First-principles data

## Sc-Ti-Al compound ScTiAl₄ (space group No. 216)
r²SCAN results
bare conduction-electron plasma energy Ep: 2.94 eV
lowest plasmon energy: 15.76 eV
solar absorptance of an opaque sample: 42 %
visible light transmittance of a 10 nm film: 16 %
average interband contribution to Im(ε) in the 800–2500 nm range: 35